Crystal & Symmetry & System & Method & Pairing energy for (Al_Sn–Ta_Sn)⁺ from Al_Sn⁰ + Ta_Sn⁺ (positive if bound) [eV] & Pairing energy for (Al_Sn–Ta_Sn)⁰ from Al_Sn⁻ + Ta_Sn⁺ (positive if bound) [eV] \\
\hline
rutile tin dioxide & P4₂/mnm & Ta replacing Sn paired with Al replacing Sn & DFT-HSE06 & 0.13 & 0.50 \\